Simulation summary

When Ti$_{2}$Pd$_{5}$Au (Pbam) is calculated with r²SCAN, the convex hull distance ΔE$_{hull}$ is 53 meV per atom, the atomization energy per atom is 4.72 eV/atom, the total density of states (TDOS) at E$_{F}$ is 0.79 per eV per atom, the Sommerfeld constant without mass enhancement is 14.96 mJ/(mol K²), the theoretical density is 11.3 g cm⁻³ and the formation energy with SOC is -0.570 eV/atom.
We ran r²SCAN on Fe$_{6}$AlSi (P4/mmm) and found that its convex hull distance ΔE$_{hull}$ is 22 meV per atom, its atomization energy per atom is 4.71 eV/atom, its total density of states (TDOS) at E$_{F}$ is 0.62 per eV per atom, its Sommerfeld constant without mass enhancement is 11.68 mJ/(mol K²) and its theoretical density is 6.90 g cm⁻³.
When Ba$_{2}$Mg$_{15}$Ag$_{2}$ (R-3m) is calculated with r²SCAN, the convex hull distance ΔE$_{hull}$ is 63 meV per atom, the atomization energy per atom is 1.92 eV/atom, the total density of states (TDOS) at E$_{F}$ is 0.50 per eV per atom, the Sommerfeld constant without mass enhancement is 22.4 mJ/(mol K²) and the theoretical density is 2.92 g cm⁻³.
We ran r²SCAN on RbV$_{2}$TeO$_{8}$ (P-3) and found that its convex hull distance ΔE$_{hull}$ is 66 meV per atom, its atomization energy per atom is 4.96 eV/atom, its total density of states (TDOS) at E$_{F}$ is 0.34 per eV per atom, its Sommerfeld constant without mass enhancement is 9.7 mJ/(mol K²), its theoretical density is 3.76 g cm⁻³ and its formation energy with SOC is -2.029 eV/atom.
We ran r²SCAN on Ta$_{13}$Mo$_{3}$ (Amm2) and found that its convex hull distance ΔE$_{hull}$ is 39 meV per atom, its atomization energy per atom is 7.58 eV/atom, its total density of states (TDOS) at E$_{F}$ is 1.09 per eV per atom, its Sommerfeld constant without mass enhancement is 41.0 mJ/(mol K²), its theoretical density is 15.62 g cm⁻³ and its formation energy with SOC is -0.060 eV/atom.
When Fe2Co3Ga (P-3m1) is calculated with r²SCAN, the convex hull distance ΔE$_{hull}$ is 0.0 meV per atom, the atomization energy per atom is 4.64 eV/atom, the total density of states (TDOS) at E$_{F}$ is 0.19 per eV per atom, the Sommerfeld constant without mass enhancement is 2.76 mJ/(mol K²) and the theoretical density is 8.68 g cm⁻³.
We ran r²SCAN on Yb$_{2}$FeC$_{4}$ (Ibam) and found that its convex hull distance ΔE$_{hull}$ is 26 meV per atom, its atomization energy per atom is 5.82 eV/atom, its total density of states (TDOS) at E$_{F}$ is 0.74 per eV per atom, its Sommerfeld constant without mass enhancement is 12.25 mJ/(mol K²), its theoretical density is 8.29 g cm⁻³ and its formation energy with SOC is -0.247 eV/atom.
When CaIn3 (I4/mmm) is calculated with r²SCAN, the convex hull distance ΔE$_{hull}$ is 82 meV per atom, the atomization energy per atom is 2.68 eV/atom, the total density of states (TDOS) at E$_{F}$ is 0.49 per eV per atom, the Sommerfeld constant without mass enhancement is 4.56 mJ/(mol K²) and the theoretical density is 6.08 g cm⁻³.